First-principles data

cubic zinc telluride (F-43m), +2% equibiaxial strain in (001), other strain components zero | PBE (remark: doubtful) | static dielectric constant 13.0; vs experiment: unstrained ZnTe (zincblende, F-43m): static permittivity = 10.1 (single crystal)
trigonal Ga2AlP2As (P3m1) | r2SCAN | static dielectric constant 11.2
elpasolite CLYC (Fm-3m), uniaxial strain ∥ [110]: -1% | PBEsol | static dielectric constant 10.0
trigonal lithium hexafluorozirconate | HSE06 | static dielectric constant 10.0
hexagonal MoSSe (P-6m2), -2.4% equibiaxial strain in (0001), other strain components zero | PBE+D3(BJ) (remark: doubtful) | static dielectric constant 14.4
cubic ordered AlAs0.25P0.75 (P-43m) | revPBE+D3(BJ) (remark: doubtful) | static dielectric constant 10.2
tetragonal ordered AlAs0.5P0.5 (P-4m2) | PBEsol (remark: doubtful) | static dielectric constant 11.0
monoclinic Y2ScInN4 (Cm), -2% equibiaxial strain in (001) | r2SCAN | static dielectric constant 45.5